Ag3Cu5 (space group Cm) by PET-MAD-S 1.6 (machine-learned potential) → volume of the conventional unit cell 221.7 Å³, number of formula units Z 2
L12 CoNi3 by DFT-r2SCAN → unit cell volume 42.33 Å³, number of atoms in the cell 4, volume per atom 10.58 Å³